Calculated properties

| formula | symmetry | method | result |
|---|---|---|---|
| La6Mg23P | Fm-3m, cubic | r2SCAN | C11 57.4 GPa; C12 32.4 GPa; C44 32.4 GPa |
| BaCa2Zn4 | Immm | r2SCAN | C11 35.8 GPa; C12 25.7 GPa; C13 25.2 GPa; C22 54.6 GPa; C23 26.4 GPa; C33 43.4 GPa |